{"formula": "Rb2UI2Cl4", "sg": "I4/mmm", "xc": "r²SCAN+U", "average Rb Bader charge [e]": 0.89, "average U Bader charge [e]": 2.30, "average I Bader charge [e]": -0.65, "average Cl Bader charge [e]": -0.69}
{"formula": "yttrium scandium magnesium carbide YSc2MgC", "sg": "P4/mmm", "xc": "DFT (r2SCAN)", "average Y Bader charge [e]": 1.35, "average Sc Bader charge [e]": 1.35, "average Mg Bader charge [e]": -1.56, "average C Bader charge [e]": -2.49}
{"formula": "ordered BaIn0.5Ga3.5", "sg": "P-4m2", "xc": "DFT (r2SCAN)", "average Ba Bader charge [e]": 1.22, "average In Bader charge [e]": -0.10, "average Ga Bader charge [e]": -0.34}
{"formula": "Fe2Rh3Pd2 intermetallic", "sg": "Cmmm", "xc": "DFT (r2SCAN)", "average Fe Bader charge [e]": 0.63, "average Rh Bader charge [e]": -0.20, "average Pd Bader charge [e]": -0.33}
{"formula": "barium lanthanum titanium oxide Ba2LaTi2O7", "sg": "I4/mmm", "xc": "r²SCAN+U", "average Ba Bader charge [e]": 1.53, "average La Bader charge [e]": 2.16, "average Ti Bader charge [e]": 2.21, "average O Bader charge [e]": -1.38}
{"formula": "Li2BaMnV2O8", "sg": "P-3", "xc": "r²SCAN+U", "average Li Bader charge [e]": 0.90, "average Ba Bader charge [e]": 1.62, "average Mn Bader charge [e]": 1.63, "average V Bader charge [e]": 2.24, "average O Bader charge [e]": -1.19}
{"formula": "zinc nickel oxide Zn2Ni3O8", "sg": "C2/m", "xc": "r²SCAN+U", "average Zn Bader charge [e]": 1.41, "average Ni Bader charge [e]": 1.56, "average O Bader charge [e]": -0.94}
{"formula": "La2SiTe", "sg": "P63/mmc", "xc": "r²SCAN+rVV10", "average La Bader charge [e]": 1.58, "average Si Bader charge [e]": -1.89, "average Te Bader charge [e]": -1.28}
{"formula": "Rh2Sn3 intermetallic", "sg": "P63/mmc", "xc": "DFT (r2SCAN)", "average Rh Bader charge [e]": -0.83, "average Sn Bader charge [e]": 0.56}
{"formula": "Ag2AuSn4 intermetallic", "sg": "C2/m", "xc": "DFT (r2SCAN)", "average Ag Bader charge [e]": -0.20, "average Au Bader charge [e]": -0.86, "average Sn Bader charge [e]": 0.32}
{"formula": "Ti8NiAg3 intermetallic", "sg": "P4/mmm", "xc": "DFT (r2SCAN)", "average Ni Bader charge [e]": -1.44, "average Ag Bader charge [e]": -1.01}
{"formula": "Ni4Al intermetallic", "sg": "Imma", "xc": "DFT (r2SCAN)", "average Ni Bader charge [e]": -0.50, "average Al Bader charge [e]": 2.01}
{"formula": "tin tantalum selenide SnTa3Se6", "sg": "P63/mcm", "xc": "DFT (r2SCAN)", "average Sn Bader charge [e]": 1.02, "average Ta Bader charge [e]": 1.52, "average Se Bader charge [e]": -0.93}
{"formula": "Ca2Zn3InGa4 intermetallic", "sg": "P-4m2", "xc": "DFT (r2SCAN)", "average Ca Bader charge [e]": 1.40, "average Zn Bader charge [e]": -0.31, "average In Bader charge [e]": -0.06, "average Ga Bader charge [e]": -0.45}
{"formula": "barium silver zinc germanide Ba2AgZn3Ge4", "sg": "P-4m2", "xc": "DFT (r2SCAN)", "average Ba Bader charge [e]": 1.24, "average Ag Bader charge [e]": -0.29, "average Zn Bader charge [e]": 0.07, "average Ge Bader charge [e]": -0.60}
{"formula": "Ta2Fe3Ge", "sg": "P63/mmc", "xc": "DFT (r2SCAN)", "average Ta Bader charge [e]": 0.87, "average Fe Bader charge [e]": -0.31, "average Ge Bader charge [e]": -0.80}
{"formula": "LaPt2CuZn intermetallic", "sg": "I-4m2", "xc": "DFT (r2SCAN)", "average La Bader charge [e]": 1.69, "average Pt Bader charge [e]": -1.12, "average Cu Bader charge [e]": 0.13, "average Zn Bader charge [e]": 0.42}
{"formula": "Gd2YNi3Al3 intermetallic", "sg": "Amm2", "xc": "DFT (r2SCAN)", "average Gd Bader charge [e]": 1.32, "average Y Bader charge [e]": 1.55, "average Ni Bader charge [e]": -1.96, "average Al Bader charge [e]": 0.56}
{"formula": "Li2MgGeBr6", "sg": "R3", "xc": "r²SCAN+rVV10", "average Li Bader charge [e]": 0.91, "average Mg Bader charge [e]": 1.71, "average Ge Bader charge [e]": 1.03, "average Br Bader charge [e]": -0.76}
{"formula": "Y3IrAg2", "sg": "Cmmm", "xc": "DFT (r2SCAN)", "average Y Bader charge [e]": 1.63, "average Ir Bader charge [e]": -2.25, "average Ag Bader charge [e]": -1.32}
{"formula": "C2H2F5N3S", "sg": "P21/c", "xc": "r²SCAN+rVV10", "average C Bader charge [e]": 0.45, "average H Bader charge [e]": 0.36, "average N Bader charge [e]": -0.51, "average S Bader charge [e]": 3.37, "average F Bader charge [e]": -0.69}
{"formula": "NiAu2Zn5", "sg": "I4/mmm", "xc": "DFT (r2SCAN)", "average Ni Bader charge [e]": -0.29, "average Au Bader charge [e]": -0.59, "average Zn Bader charge [e]": 0.30}
{"formula": "Y4SbAs2Te", "sg": "P2/m", "xc": "r²SCAN+rVV10", "average Y Bader charge [e]": 1.76, "average Sb Bader charge [e]": -1.76, "average As Bader charge [e]": -1.93, "average Te Bader charge [e]": -1.43}
{"formula": "rubidium sodium lead selenide RbNaPbSe2", "sg": "C2/m", "xc": "r²SCAN+rVV10", "average Rb Bader charge [e]": 0.81, "average Na Bader charge [e]": 0.81, "average Pb Bader charge [e]": 0.82, "average Se Bader charge [e]": -1.22}